RuNiAu5Al (Pmm2) by SG4 => cell volume 122.6 Å³, number of formula units Z 1
chalcopyrite CuGaSe₂ by GGA-PBEsol => cell volume (Z = 4) 344.4 Å³, volume per atom 21.53 Å³
cubic Co (Pm3̄n) by r2SCAN+rVV10 => cell volume (8 atoms) 86.53 Å³
K7PaP4 (Pmn21) by r2SCAN+rVV10 => cell volume 759.1 Å³, number of formula units Z 2, volume per atom 31.63 Å³
rhombohedral HgInPTe (R3m) by DFT-LDA => cell volume (hexagonal axes) 347.8 Å³, number of atoms in the cell 12
rhombohedral Ti₃W₃Sb₂ (R32) by PET-MAD-S 1.6 (machine-learned potential) => cell volume (hexagonal axes, 24 atoms) 401.5 Å³
orthorhombic Hf₆ZrIn (Amm2) by r²SCAN => cell volume (16 atoms) 355.5 Å³
Sn3Si (P-4m2) by PBE+SOC => cell volume 130.2 Å³, number of formula units Z 1
HfAl4GeSb (P21/c) by r²SCAN => cell volume 1158 Å³, number of atoms in the cell 56
monoclinic Li₄SbVO₆ (C2) by MACE-MPA-0 (machine-learned potential) => cell volume 232.9 Å³, number of formula units Z 2, volume per atom 9.703 Å³
zinc-blende ScN by GGA-PBEsol => cell volume 113.9 Å³, number of formula units Z 4, volume per atom 14.24 Å³
trigonal Li₂TcO₃F₃ (P31m) by r²SCAN => cell volume (Z = 1) 94.41 Å³, volume per atom 10.49 Å³
tetragonal GaAl₂N₃ (I4̄m2) by r²SCAN => cell volume (12 atoms) 128.9 Å³, volume per atom 10.74 Å³
cubic AlGa₂ (Fd3̄m) by r²SCAN => cell volume 428.5 Å³, number of formula units Z 8
hexagonal Sn₃Sb₄ (P6₃/m) by r2SCAN+rVV10 => cell volume 401.8 Å³, number of formula units Z 2
CaLu3AlSiO9 (P21/c) by r²SCAN => cell volume (Z = 4) 775.2 Å³, volume per atom 12.92 Å³
La2CaTiO6 (R-3) by MS0 => cell volume (hexagonal axes) 413.1 Å³, number of atoms in the cell 30, volume per atom 13.77 Å³
HfZrO₄ (P4̄m2) by DFT-LDA => cell volume 64.26 Å³, number of atoms in the cell 6, volume per atom 10.71 Å³
In4AsPSb2 (I-4) by DFT-LDA => cell volume (16 atoms) 474.3 Å³, volume per atom 29.64 Å³
orthorhombic LiAgO₂ (Pmmm) by r²SCAN => cell volume 48.52 Å³, number of formula units Z 1
Ga2YInAl2N6 (Cm) by MACE-MPA-0 (machine-learned potential) => cell volume (Z = 2) 256.9 Å³
FrK3Te2 (Pmc21) by r2SCAN+rVV10 => cell volume 518.2 Å³, number of atoms in the cell 12
trigonal Hg₂SSe (P3m1) by GGA-PBE => cell volume 115.7 Å³, number of formula units Z 1
hexagonal Ni₃MnGeO₇ (P6₃) by PBE+U => cell volume (Z = 2) 257.0 Å³, volume per atom 10.71 Å³